{"compound": "SrSb2", "space_group": "P21/m, No. 11", "method": "r2SCAN+rVV10", "interband ε2 (3 eV)": 15, "interband ε2 (5 eV)": 7.8}
{"compound": "YbB2O4", "space_group": "Pbcn, No. 60", "method": "r2SCAN meta-GGA", "interband ε2 (0.5 eV)": 0.42, "interband ε2 (0.75 eV)": 0.22, "interband ε2 (1 eV)": 0.20, "interband ε2 (1.25 eV)": 1.7, "interband ε2 (1.5 eV)": 2.4, "interband ε2 (2 eV)": 1.5}
{"compound": "Nb2Fe3Ga", "space_group": "P63/mmc, No. 194", "method": "r2SCAN meta-GGA", "interband ε2 (0.5 eV)": 109, "interband ε2 (0.75 eV)": 69, "interband ε2 (1 eV)": 44, "interband ε2 (1.25 eV)": 38, "interband ε2 (1.5 eV)": 35, "interband ε2 (2 eV)": 26}
{"compound": "TiNb4Ir5", "space_group": "P4/mmm", "method": "r2SCAN meta-GGA", "interband ε2 (3 eV)": 26, "interband ε2 (5 eV)": 14}